DFT-r2SCAN predicts that Sc2RuGe2 [P4/mbm] has a magnitude of the Ru quadrupole coupling constant of 49.5 MHz, a highest ν_NQR(Ru) of 14.9 MHz, an EFG tensor eigenvalue Vzz for Ge of 7.86 ×10²¹ V/m², a germanium electric field gradient (EFG) asymmetry parameter of 0.16, a magnitude of the Ge quadrupole coupling constant of 37.2 MHz and a highest ν_NQR(Ge) of 6.19 MHz. DFT-r2SCAN predicts that Ge1 In2 Mg1 N4 [I-42m, tetragonal] has a magnitude of the In quadrupole coupling constant of 54.3 MHz, a highest ν_NQR(In) of 9.05 MHz, an EFG tensor eigenvalue Vzz for Ge of 0.79 ×10²¹ V/m², a germanium electric field gradient (EFG) asymmetry parameter of 0.00, a magnitude of the Ge quadrupole coupling constant of 3.76 MHz and a highest ν_NQR(Ge) of 0.626 MHz. DFT-r2SCAN gives Ag3 Ca1 Zn2 [Cmcm, orthorhombic] a magnitude of the Zn quadrupole coupling constant of 5.00 MHz and a highest ν_NQR(Zn) of 1.34 MHz. DFT-r2SCAN gives Cu2 Pd2 Pt3 [C2/m, monoclinic] a magnitude of the Cu quadrupole coupling constant of 7.81 MHz and a highest ν_NQR(Cu) of 3.96 MHz. DFT-r2SCAN predicts that Ag1 As2 Ba1 Mg1 [I-4m2, tetragonal] has a magnitude of the Mg quadrupole coupling constant of 1.45 MHz, a highest ν_NQR(Mg) of 0.434 MHz, an EFG tensor eigenvalue Vzz for Ag of -0.07 ×10²¹ V/m², a silver electric field gradient (EFG) asymmetry parameter of 0.00, an EFG tensor eigenvalue Vzz for As of 12.3 ×10²¹ V/m² and an arsenic electric field gradient (EFG) asymmetry parameter of 0.85. r2SCAN+rVV10 gives C3H9ClOPdS [P21/c, monoclinic] a magnitude of the S quadrupole coupling constant of 16.7 MHz, a highest ν_NQR(S) of 8.69 MHz, an EFG tensor eigenvalue Vzz for Cl of -9.70 ×10²¹ V/m², a chlorine electric field gradient (EFG) asymmetry parameter of 0.72, a magnitude of the Cl quadrupole coupling constant of 19.2 MHz and a highest ν_NQR(Cl) of 10.4 MHz. DFT-r2SCAN predicts that LuAlB4 [Cmmm] has a magnitude of the Al quadrupole coupling constant of 2.50 MHz and a highest ν_NQR(Al) of 0.748 MHz. DFT-r2SCAN gives Co1 Mg1 Sc1 [I4mm, tetragonal] a magnitude of the Mg quadrupole coupling constant of 1.25 MHz, a highest ν_NQR(Mg) of 0.374 MHz, an EFG tensor eigenvalue Vzz for Co of 1.93 ×10²¹ V/m², a cobalt electric field gradient (EFG) asymmetry parameter of 0.00, a magnitude of the Co quadrupole coupling constant of 19.6 MHz and a highest ν_NQR(Co) of 4.20 MHz. DFT-r2SCAN predicts that La2Rh3CuSn4 [P-4m2] has a magnitude of the Cu quadrupole coupling constant of 7.07 MHz and a highest ν_NQR(Cu) of 3.53 MHz. r2SCAN+rVV10 predicts that Ca1 Cl6 K1 Rb3 [R-3c, rhombohedral] has a magnitude of the K quadrupole coupling constant of 2.51 MHz, a highest ν_NQR(K) of 1.26 MHz, an EFG tensor eigenvalue Vzz for Ca of -0.26 ×10²¹ V/m², a calcium electric field gradient (EFG) asymmetry parameter of 0.00, a magnitude of the Ca quadrupole coupling constant of 0.256 MHz and a highest ν_NQR(Ca) of 0.055 MHz. r2SCAN+rVV10 predicts that UOBr [R-3m] has a magnitude of the Br quadrupole coupling constant of 18.5 MHz and a highest ν_NQR(Br) of 9.26 MHz. DFT-r2SCAN gives Au1 Cu1 P2 Sr2 [P-6m2, hexagonal] a magnitude of the Cu quadrupole coupling constant of 55.9 MHz and a highest ν_NQR(Cu) of 28.0 MHz. DFT-r2SCAN predicts that Mg2 Ru1 Sc2 [I4/mmm, tetragonal] has a magnitude of the Mg quadrupole coupling constant of 0.308 MHz, a highest ν_NQR(Mg) of 0.093 MHz, an EFG tensor eigenvalue Vzz for Ru of 6.22 ×10²¹ V/m², a ruthenium electric field gradient (EFG) asymmetry parameter of 0.00, a magnitude of the Ru quadrupole coupling constant of 69.1 MHz and a highest ν_NQR(Ru) of 20.7 MHz. DFT-r2SCAN gives Cu4 Ge4 Hf1 Sc2 [Immm, orthorhombic] a magnitude of the Hf quadrupole coupling constant of 532 MHz, a highest ν_NQR(Hf) of 112 MHz, an EFG tensor eigenvalue Vzz for Cu of -1.76 ×10²¹ V/m², a copper electric field gradient (EFG) asymmetry parameter of 0.11, a magnitude of the Cu quadrupole coupling constant of 9.37 MHz and a highest ν_NQR(Cu) of 4.70 MHz. DFT-r2SCAN gives MgNi6Ge6 [P6/mmm] a magnitude of the Ni quadrupole coupling constant of 10.9 MHz and a highest ν_NQR(Ni) of 5.75 MHz. DFT-r2SCAN gives Ga1 Rh3 Zn2 [P4/mmm, tetragonal] a magnitude of the Ga quadrupole coupling constant of 3.96 MHz and a highest ν_NQR(Ga) of 1.98 MHz.